{"formula": "2D heterostructure PtSTe/GaSe", "xc": "r2SCAN+rVV10 with HSE06 band edges", "remark": "this method failed a lab check: barrier for holes", "valence band offset ΔEv (positive if lower in the top layer) [eV]": -1.37}